crystal  symmetry  method  surface formation energy [J/m^2]
rhombohedral ordered CdTe₀.₂₅S₀.₇₅ (11-20)  R3m  r2SCAN  0.33